Crystal & Space group & System & Theory & Remark & Cleavage energy E$_{cl}$ [J m-2] \\
\hline
PtTiSe$_{4}$ & C2/m & freestanding sheet, 2L & rVV10 & - & 0.50 \\
Sb4S3Te3 & P2/m & sheet, 3 layers & MACE-MPA-0+D3(BJ) (machine-learned potential) & - & 0.44 \\
MgWO4 & C2/c & sheet, 1 layer & rev-vdW-DF2 & - & 0.31 \\
GaTe & R$\bar{3}$m & freestanding sheet, 2L & HSE06+D3 & - & 0.19 \\
VHf$_{3}$Te$_{8}$ & R$\bar{3}$m & freestanding sheet, layer count 1 & rev-vdW-DF2 & doubtful & 0.33 \\
TaHfS2Se2 & #8 & 2D slab, layer count 1 & rVV10 & - & 0.43 \\
SnSe$_{2}$ & R$\bar{3}$m & freestanding sheet, 2L & r2SCAN+D3(BJ) & - & 0.29 \\
VSe$_{5}$ & Cmcm & freestanding sheet, layer count 1 & rVV10 & - & 0.34 \\